compound	symmetry	method	result
Li$_2$MgGeS$_4$	P-42m, tetragonal	DFT (r2SCAN)	volume of the conventional unit cell (Z = 1) 215.0 Å³
WTa5CN5	P3m1	r²SCAN+SOC	volume of the conventional unit cell (Z = 1) 129.2 Å³; volume per atom 10.76 Å³
hexagonal LaCl$_3$	-	r²SCAN+rVV10	volume of the conventional unit cell 210.6 Å³; number of formula units Z 2
La$_5$Co$_2$Sb	I4/mcm, tetragonal	DFT (r2SCAN)	volume of the conventional unit cell (Z = 4) 914.6 Å³
CsYMgTe$_2$S	Cmcm, orthorhombic	r²SCAN+rVV10	volume of the conventional unit cell 798.5 Å³; number of atoms in the cell 24
RbLuTiO$_4$	P4/nmm, tetragonal	hybrid DFT (HSE06)	volume of the conventional unit cell (Z = 2) 198.2 Å³
CsKCa$_2$As$_2$	P4mm, tetragonal	DFT (LDA)	volume of the conventional unit cell (6 atoms) 196.4 Å³
La$_4$Mg$_3$W$_3$O$_{18}$	C2/m, monoclinic	hybrid DFT (HSE06)	volume of the conventional unit cell (112 atoms) 1455 Å³; volume per atom 12.99 Å³